Crystal  Space group  Case  Method  Remark  Result
BeCN₂  Pc  -  r²SCAN  -  average volume per atom 9.3 Å³ per atom
BaRu₄Sn₆  I4̄2m  -  r²SCAN  -  G 59.6 GPa; Young's modulus 152 GPa; Poisson ratio (ν) 0.28; ρ 8.61 g/cm3; modulus of hydrostatic compression 113 GPa; universal anisotropy 0.17
Ba4Sr3  I4/mmm  -  r²SCAN  -  (ρλ)_max (worst transport axis) 78.5 ×10⁻¹⁶ Ω m²; current spin polarization 30 %
beta-Si₃N₄  -  (B(Si) + O(N)) complex  r²SCAN  -  binding energy of the complex (energy released on pairing) for (B(Si)-O(N))[0] from B(Si)[1-] + O(N)[1+] 1.92 eV
Hg₄Zn₃Se₂Te₅  R3m  +0.8% biaxial strain in the (11-20) plane  PET-OMAD-S (machine-learned potential)  -  average volume per atom 30.3 Å³ per atom
Na₃ZnB₅O₁₀  P2₁/c  -  r²SCAN  -  ΔE_f -2.42 eV per atom
K₂MnCr₂S₆  C2/m  -  r²SCAN  -  ρ 3.01 g/cm3; energy relative to the most stable decomposition products 3 meV/atom; E_coh 3.86 eV per atom
K₆MnTe₄  P6₃mc  -  r2SCAN+rVV10 shifted to the HSE06 gap  -  RI at 589 nm (polarization ⊥ c) 2.18; refractive index along the c axis at 589 nm 2.16
Mg₃PtPd₂  P4/mmm  Li(Pd) defect, 25% Li  r²SCAN  -  lattice constant a 3.146 angstrom; c lattice constant 9.661 angstrom; mean dopant–neighbour distance over the 12 closest atoms 2.908 angstrom; relative change in volume per atom 2.332 %
Y₂Zr₈O₁₉  P4̄m2  -  r²SCAN  signs depend on the cell's orientation  nonlinear optical coefficient d31 1.09 pm/V
CdPdRh2O6  Cmmm  -  r²SCAN  -  nearest-neighbour bond length d(Rh–O) 1.97 angstrom; nearest-neighbour bond length d(Pd–O) 1.98 angstrom; nearest-neighbour bond length d(Cd–O) 2.33 angstrom
P63/mmc InSe(0001) on P63/mmc MnTe(0001)  -  -  r2SCAN+rVV10 with HSE06 band edges  -  valence band discontinuity ΔE_v (positive if higher in the film) -0.15 eV; conduction band discontinuity ΔE_c (positive if higher in the film) -0.10 eV
MgO  Fm-3m  vacancy of Mg next to a vacancy of Mg  HSE  v_Mg–v_Mg(0) can rearrange into a lower defect; the host may rearrange around v_Mg–v_Mg(0)  binding energy of the complex (energy released on pairing) for (Vac(Mg)-Vac(Mg))[0] from Vac(Mg)[0] + Vac(Mg)[0] 1.21 eV
baddeleyite-type HfO₂  -  (Mg(Hf) + Sc(Hf)) complex  PBE0  the host may rearrange around Mg_Hf–Sc_Hf(+2); the host may rearrange around Mg_Hf–Sc_Hf(+1)  E(2+/1+) - E_VBM 0.76 eV
Na₂TbDyTe₄  P2/m  -  r2SCAN+rVV10  4f levels left out  energy above hull (E_hull) 0.0 meV/atom; ρ 5.87 g/cm3; ΔH_f (incl. SOC) -1.557 eV per atom
TlCu₂TaS₄  Ama2  mobile electrons  HSE06 + spin-orbit coupling  -  Seebeck coefficient at 600 K and a carrier concentration of 1e+18 cm⁻³ -679 μV K⁻¹; Seebeck coefficient at 600 K and a carrier concentration of 1e+19 cm⁻³ -481 μV K⁻¹; Seebeck coefficient at 600 K and a carrier concentration of 1e+20 cm⁻³ -288 μV K⁻¹; Seebeck coefficient at 600 K and a carrier concentration of 1e+21 cm⁻³ -119 μV K⁻¹